* Ni3Pt4 (R3): r2SCAN E_hull 47 meV/atom, crystal binding energy relative to isolated atoms 5.32 eV per atom, density of states at the Fermi level 0.97 per eV per atom, bare linear specific-heat coefficient γ_b 16.10 mJ/(mol K²), density ρ 16.7 g/cc, energy of formation including the spin-orbit interaction -0.074 eV per atom
* SnGeTe3 (P-31m): r2SCAN+rVV10 phonon entropy at 50 K 46.5 J/(mol K), phonon entropy at 100 K 105.0 J/(mol K), phonon entropy at 200 K 181.0 J/(mol K), phonon entropy at 298 K 228.5 J/(mol K), phonon entropy at 600 K 314.0 J/(mol K), phonon entropy at 1000 K 377.5 J/(mol K)